r²SCAN with HSE06 band edges predicts that an O vacancy in CaHfO<sub>7</sub>Ti<sub>2</sub> (P-1, no. 2) (2i site at (0.07, 0.22, 0.79)) (remark: further charges may be stable) has an emission linewidth at 300 K for hole capture by the +1 charge state of 0.47 eV.